First-principles data

| formula | symmetry | system | theory | lowest zone-center optical phonon frequency (negative if imaginary) [1/cm] |
|---|---|---|---|---|
| Fe3Co4Ge | P4/mmm | - | PBEsol | 130.0 |
| SrYAl4 | F-43m | biaxially strained by +0.5% in the (110) plane | PET-OMAD-S (machine-learned potential) | 129.3 |
| Ti2Co3Zn | R-3m | - | BEEF-vdW | -74.23 |
| AuPt | P-6m2 | - | r²SCAN | 105.1 |
| TlF (thallium(I) fluoride) | P4/nmm | at a pressure of 2 GPa | rVV10 | 42.20 |
| ordered Pb2CdS1.5Se1.5 | C2/m | uniaxial [010] strain of +1.5% | HSE06 | -48.01 |
| SnTe2 (tin ditelluride) | R-3m | - | rVV10 | 60.26 |
| TiNiIrAl | F-43m | at 8 GPa | r²SCAN | 141.9 |